First-principles data

Calculations on PC2N [P2221] with GGA-PBEsol yield a cell volume (8 atoms) of 60.14 Å³. Calculations on trigonal Li2Fe2Ru2O9 [P-3c1] with r2SCAN meta-GGA yield a unit cell volume of 296.7 Å³ and a number of atoms in the cell of 30. With PET-OMat-S (machine-learned potential), we obtain for tetragonal PbGeC2 [P-4m2] a cell volume of 61.06 Å³ and a number of atoms in the cell of 4. With r2SCAN meta-GGA, we obtain for monoclinic Co5Ni3Al18 [Cm] a cell volume V of 706.7 Å³ and a number of formula units Z of 2. Calculations on orthorhombic Ho3Ni3Ga [Cmcm] with r2SCAN meta-GGA yield a unit cell volume (Z = 4) of 513.8 Å³. With GGA-PBEsol, we obtain for tetragonal CoNi2Ga [P4/mmm] a cell volume (Z = 1) of 44.07 Å³. With OFR2, we obtain for tetragonal Ta2NbIn [P4/mmm] a cell volume of 73.88 Å³, a number of formula units Z of 1 and a volume per atom of 18.47 Å³. With r2SCAN meta-GGA, we obtain for LaLuP2 [R-3m] a volume of the unit cell (hexagonal axes, 12 atoms) of 292.5 Å³. Calculations on orthorhombic Rb2TiO3 [Cmcm] with r2SCAN meta-GGA yield a cell volume of 418.6 Å³ and a number of formula units Z of 4. Calculations on 1T-PtS2 with rVV10 yield a volume of the conventional unit cell of 57.30 Å³ and a number of formula units Z of 1. With HSE06 hybrid DFT, we obtain for cubic Al2VAsO8 [F-43m] a unit-cell volume of 509.7 Å³, a number of atoms in the cell of 48 and a volume per atom of 10.62 Å³. With GGA-PBEsol, we obtain for InBPAs [P3m1] a unit-cell volume (4 atoms) of 76.29 Å³ and a volume per atom of 19.07 Å³. With r²SCAN+rVV10, we obtain for monoclinic ordered FeTe0.75Se0.25 [C2] a cell volume of 387.7 Å³ and a number of atoms in the cell of 16. With HSE06 hybrid DFT, we obtain for orthorhombic GeSi3C3Sn [Amm2] a cell volume (16 atoms) of 223.1 Å³. Calculations on stishovite (SiO2) with DFT-LDA yield a unit cell volume (6 atoms) of 46.01 Å³ and a volume per atom of 7.669 Å³. With r²SCAN+D3(BJ), we obtain for triclinic C7H3ClN2O2 [P-1] a unit cell volume (30 atoms) of 365.3 Å³ and a volume per atom of 12.18 Å³. With AM05, we obtain for chalcopyrite CdSiAs2 [I-42d] a unit cell volume (Z = 4) of 381.8 Å³. Calculations on cubic AgSn3P4 [Pm-3m] with r2SCAN meta-GGA yield a unit cell volume (Z = 1) of 162.6 Å³. Calculations on BaCoO2 [I-42d] with r²SCAN+U yield a cell volume (16 atoms) of 249.6 Å³. Calculations on monoclinic K2Cr3F9 [Cm] with r²SCAN+U yield a unit cell volume (Z = 2) of 399.3 Å³. With GGA-PBEsol, we obtain for cubic Ag2Se [Fm-3m] a volume of the unit cell of 257.5 Å³ and a number of atoms in the cell of 12. With GGA-PBEsol, we obtain for hexagonal GeO2 [P6322] a volume of the unit cell (Z = 4) of 211.1 Å³. With PET-OMAD-S (machine-learned potential), we obtain for tetragonal LaCoAl6 [P4/mmm] a volume of the unit cell (Z = 1) of 145.5 Å³ and a volume per atom of 18.18 Å³. With r2SCAN meta-GGA, we obtain for monoclinic MgAu8In2 [C2/m] a unit-cell volume (22 atoms) of 401.3 Å³ and a volume per atom of 18.24 Å³. Calculations on dehydroxylated pyrophyllite (Al2Si4O11) [P-1] with r²SCAN+D3(BJ) yield a unit-cell volume (Z = 1) of 217.5 Å³. With GGA-PBEsol, we obtain for tetragonal Rb2MnGeS4 [I-42m] a cell volume of 395.5 Å³ and a number of atoms in the cell of 16. Calculations on trigonal Ca9O2F14 [P-3] with r2SCAN meta-GGA yield a cell volume V (25 atoms) of 363.2 Å³. With GGA-PBEsol, we obtain for La3Al [Pm-3m] a unit-cell volume of 117.1 Å³ and a number of atoms in the cell of 4. With CHGNet 0.3.0 (machine-learned potential), we obtain for In3GaN4 [R3m] a unit cell volume (hexagonal axes) of 359.9 Å³, a number of formula units Z of 3 and a volume per atom of 14.99 Å³. Calculations on SrSnGeO5 [P-1] with r2SCAN meta-GGA yield a unit cell volume of 216.8 Å³ and a number of formula units Z of 2. Calculations on trigonal Ni2AgIn2 [P3m1] with PET-OMat-S (machine-learned potential) yield a conventional cell volume (Z = 1) of 87.57 Å³ and a volume per atom of 17.51 Å³. Calculations on orthorhombic ZrZnSi [Pnma] with r2SCAN meta-GGA yield a conventional cell volume (Z = 4) of 195.5 Å³.